compound	symmetry	method	cell volume V [Å³]	number of atoms in the cell	volume per atom [Å³]
YbCoH$_3$	Pm-3m, cubic	DFT-r2SCAN	43.10	5	8.620